[r2SCAN0] Fr2KYCl6 (C2/m): theoretical least direct gap = 7.50 eV, density = 3.71 g/cm³, energy above competing phases = -29 meV/atom
[HSE06 hybrid DFT] LaSeCl (Pnma): theoretical least direct gap = 2.09 eV